Mg1 S4 Te2 Zn5 (R3, #146)
functional: DFT (PBEsol)
cell volume V (hexagonal axes): 812.6 Å³
number of atoms in the cell: 36

Hf1 O6 Sr2 Ti1 (P4/mmm, #123)
functional: DFT (r2SCAN)
conventional cell volume (10 atoms): 129.1 Å³